Crystal	Space group	Functional	Result
VP	P-6m2, no. 187	DFT (r2SCAN)	volume of the conventional unit cell 26.50 Å³; number of atoms in the cell 2; volume per atom 13.25 Å³
PrH2	Fm-3m	DFT (r2SCAN)	volume of the conventional unit cell (Z = 4) 171.6 Å³
Cu2CaS2	P-3m1, no. 164	HSEsol	volume of the conventional unit cell 84.10 Å³; number of formula units Z 1
GaInSc2N4	Pmmm, no. 47	DFT (PBE)	volume of the conventional unit cell (8 atoms) 92.40 Å³
ZnZrHf	Fmmm, no. 69	DFT (r2SCAN)	volume of the conventional unit cell 470.4 Å³; number of atoms in the cell 24
Pb2AcAgSe4	I4/mmm, no. 139	r2SCAN+SOC	volume of the conventional unit cell (16 atoms) 463.1 Å³
Ge7Sb2Se10	Cm, no. 8	r2SCAN+rVV10	volume of the conventional unit cell (Z = 2) 905.2 Å³; volume per atom 23.82 Å³
Ni2K3F8	Pmma, no. 51	hybrid DFT (HSE06)	volume of the conventional unit cell (26 atoms) 394.7 Å³; volume per atom 15.18 Å³
Ti2CaBaO6	R3, no. 146	rigid-ion Morse (force field)	volume of the conventional unit cell (hexagonal axes, 30 atoms) 407.1 Å³
Ag2O	Fd-3m, no. 227	hybrid DFT (HSE06)	volume of the conventional unit cell 864.5 Å³; number of atoms in the cell 24
AuRbTe	P213, no. 198	r2SCAN+rVV10	volume of the conventional unit cell (Z = 4) 405.4 Å³; volume per atom 33.78 Å³
HgTe	P63/mmc, no. 194	DFT (PBEsol)	volume of the conventional unit cell (Z = 2) 134.5 Å³